Simulation summary

| crystal | space group | case | theory | remark | result |
|---|---|---|---|---|---|
| barium telluride | P6₃/mmc | point defect V_Ba | HSE06 | further charges may be stable | transition level (0/2+) above E_v 0.05 eV; transition level (0/2+) below E_c 1.96 eV; transition level (2-/0) above E_v 0.49 eV; transition level (2-/0) below E_c 1.52 eV |
| 3C-SiC | F-43m | Cl on C's site | r²SCAN | - | triple donor level (2+/3+) above E_v 0.96 eV; double donor level (1+/2+) above E_v 1.29 eV |
| AgCuAl₂Se₄ | I4̄2m | point defect V_Cu | DD-RSH-CAM | - | acceptor level (1-/0) above E_v 0.14 eV; acceptor level (1-/0) below E_c 2.21 eV |
| AgCu₂NbSe₄ | P4̄2m | point defect W_Nb | HSE06 | - | donor level (0/1+) above E_v 1.19 eV; donor level (0/1+) below E_c 0.83 eV |
| α-quartz silicon dioxide | P3₂21 | Zr_Si-Al_Si | PBE0 | - | acceptor level (1-/0) above E_v 2.01 eV |
| m-zirconium dioxide | - | Hᵢ-Fᵢ | HSE06 | F_i–H_i can rearrange into a lower defect | donor level (0/1+) above E_v 0.93 eV; donor level (0/1+) below E_c 4.27 eV; transition level (2-/0) above E_v 4.36 eV; transition level (2-/0) below E_c 0.85 eV |
| monoclinic HfO2 | P21/c | N on O's site | PBE0 | the host may rearrange around N_O(+6); N_O(+6) may not be converged; N_O(+5) may not be converged | transition level (5+/6+) above E_v 0.60 eV |
| non-crystalline Al₀.₅N₀.₅ | - | point defect Y_Al, site-to-site average | r²SCAN | the same calculation in HSE06 failed its lab check in oxides; a learned potential made the glass | donor level (0/1+) above E_v 0.11 eV; acceptor level (1-/0) above E_v 2.67 eV |
| ordered Hg₀.₇₅Cd₀.₂₅S | I4̄2m | point defect Hg_Cd | DD-RSH-CAM | - | transition level (0/2+) above E_v 0.12 eV; transition level (0/2+) below E_c 0.87 eV |
| ordered ZnSe₀.₅S₀.₅ | P3m1 | point defect Seᵢ | HSE06 | - | double donor level (1+/2+) above E_v 0.13 eV; double donor level (1+/2+) below E_c 2.53 eV; donor level (0/1+) above E_v 0.45 eV; donor level (0/1+) below E_c 2.21 eV; transition level (2-/0) above E_v 2.51 eV; transition level (2-/0) below E_c 0.15 eV |
| InGa2As3 | Cc | Mg on In's site | HSE06 | - | acceptor level (1-/0) above E_v 0.02 eV; acceptor level (1-/0) below E_c 0.99 eV |
| RbZn4(BO3)3 | P2/c | interstitial Zn | HSE06 | further charges may be stable | transition level (0/2+) above E_v 3.25 eV; transition level (0/2+) below E_c 1.51 eV |
| HgBeS₂ | Pna2₁ | point defect Co_Hg | r²SCAN with HSE06 band edges | further charges may be stable | donor level (0/1+) above E_v 0.18 eV; donor level (0/1+) below E_c 2.40 eV; acceptor level (1-/0) above E_v 2.44 eV; acceptor level (1-/0) below E_c 0.13 eV |
| CdP4 | P21/c | P vacancy, site 4e at 0.4 0.6 0.1 | DD-RSH-CAM | - | donor level (0/1+) above E_v 0.11 eV; donor level (0/1+) below E_c 0.87 eV; acceptor level (1-/0) above E_v 0.13 eV; acceptor level (1-/0) below E_c 0.85 eV |
| alpha-silicon nitride | - | point defect Li_Si, Wyck. 6c, x/a = 0.08, y/b = 0.51, z/c = 0 | DD-RSH-CAM | - | acceptor level (1-/0) above E_v 1.78 eV; acceptor level (1-/0) below E_c 5.52 eV; transition level (3-/1-) above E_v 3.45 eV; transition level (3-/1-) below E_c 3.85 eV |
| Ba3In2P4 | C2/c | Sn on In's site | HSE06 | further charges may be stable | transition level (1-/1+) above E_v 1.44 eV; transition level (1-/1+) below E_c 0.38 eV; double acceptor level (2-/1-) above E_v 1.58 eV; double acceptor level (2-/1-) below E_c 0.24 eV |